Computed values

La3PdPtGe2 (C2/c) | PET-MAD-S 1.6 (machine-learned potential) | conventional cell volume: 709.5 Å³ | number of formula units Z: 4